{"formula": "Hf2MnCoIr2Al2", "sg": "No. 115", "xc": "r2SCAN+SOC", "local orbital moment on Co for spin quantisation along the a axis [μ_B]": 0.047}
{"formula": "Sc2CrVO6", "sg": "No. 146", "xc": "r2SCAN+SOC", "orbital moment of Cr for c-axis magnetisation [μ_B]": -0.024, "orbital moment of V for c-axis magnetisation [μ_B]": -0.023, "local orbital moment on Cr for spin quantisation along the a axis [μ_B]": -0.024, "local orbital moment on V for spin quantisation along the a axis [μ_B]": -0.034}
{"formula": "Mo4Fe3", "sg": "No. 191", "xc": "r2SCAN+SOC", "orbital moment of Fe for c-axis magnetisation [μ_B]": 0.089, "local orbital moment on Fe for spin quantisation along the a axis [μ_B]": 0.055}
{"formula": "TiV2Co9", "sg": "P4/mmm", "xc": "r2SCAN+SOC", "orbital moment of Ti for c-axis magnetisation [μ_B]": -0.010, "orbital moment of V for c-axis magnetisation [μ_B]": -0.016, "local orbital moment on V for spin quantisation along the a axis [μ_B]": -0.016}
{"formula": "VPt6Al", "sg": "No. 123", "xc": "r2SCAN+SOC", "orbital moment of V for c-axis magnetisation [μ_B]": 0.048, "local orbital moment on V for spin quantisation along the a axis [μ_B]": 0.037}
{"formula": "BaCo2Ge2", "sg": "I4/mmm", "xc": "r2SCAN+SOC", "orbital magnetic moment of cobalt with spins along [110] [μ_B]": 0.073, "orbital magnetic moment of cobalt with spins along [1 −1 0] [μ_B]": 0.069}
{"formula": "Co2ZnGe", "sg": "No. 123", "xc": "r2SCAN+SOC", "local orbital moment on Co for spin quantisation along the a axis [μ_B]": 0.031}
{"formula": "tricobalt nitride (Co3N)", "sg": "No. 182", "xc": "r2SCAN+SOC", "orbital moment of Co for c-axis magnetisation [μ_B]": 0.040, "orbital moment of N for c-axis magnetisation [μ_B]": 0.003, "orbital magnetic moment of cobalt with spins along [1 −1 0] [μ_B]": 0.047, "orbital magnetic moment of nitrogen with spins along [1 −1 0] [μ_B]": 0.003}